DFT results

Y3MgO [Pm-3m] by r²SCAN => occupation n_4d per Y atom 2.2, occupied Y 4d band center relative to the Fermi level -1.39 eV, occupation n_2p per O atom 4.9, occupied O 2p band center relative to the Fermi level -6.16 eV
Sr2Ni4GeSi [P-3m1] by r²SCAN => occupation n_3d per Ni atom 9.0, occupied Ni 3d band center relative to the Fermi level -1.91 eV, occupation n_4s per Ge atom 1.5, occupied Ge 4s band center relative to the Fermi level -9.50 eV, occupation n_4p per Ge atom 3.6, occupied Ge 4p band center relative to the Fermi level -3.52 eV